First-principles data

According to Stillinger-Weber (force field), CdZnSSe (space group Pmm2) has a cell volume V of 188.5 Å³ and a number of atoms in the cell of 8.

According to PBE, ThCr2Si2-type BaNi$_{2}$As$_{2}$ has a cell volume V (Z = 2) of 203.5 Å³.

At the PBEsol level, barium orthosilicate (space group Fddd) shows a cell volume V (56 atoms) of 959.6 Å³.

According to revTPSS, Y$_{12}$Cu$_{5}$In intermetallic (space group Immm) has a cell volume V (Z = 2) of 909.0 Å³ and a volume per atom of 25.25 Å³.

At the rSCAN level, HfScZn2 (space group Fm-3m) shows a cell volume V (16 atoms) of 287.6 Å³ and a volume per atom of 17.97 Å³.

According to r²SCAN+rVV10, NiGe3P4 (space group P-43m) has a cell volume V (8 atoms) of 149.6 Å³.

According to PET-MAD-S 1.6 (machine-learned potential), BaSb2 (space group P21/m) has a cell volume V of 217.2 Å³, a number of atoms in the cell of 6 and a volume per atom of 36.21 Å³.

According to r2SCAN, EuBi$_{3}$ intermetallic (space group P4/mmm) has a cell volume V of 124.9 Å³ and a number of atoms in the cell of 4.

At the r²SCAN+rVV10 level, Cd$_{2}$ZnSe$_{3}$ (cadmium zinc selenide) (space group Cc) shows a cell volume V (Z = 4) of 629.5 Å³ and a volume per atom of 26.23 Å³.

According to r²SCAN+rVV10, Ca$_{2}$Cu$_{3}$Zn$_{2}$ intermetallic (space group Cmcm) has a cell volume V (Z = 4) of 510.7 Å³.

According to r2SCAN, NaGaSi (sodium gallium silicide) (space group P6$_{3}$/mmc) has a cell volume V of 135.6 Å³ and a number of formula units Z of 2.

At the r2SCAN level, MgAcReO$_{6}$ (magnesium actinium rhenium oxide) (space group P312) shows a cell volume V of 125.4 Å³ and a number of atoms in the cell of 9.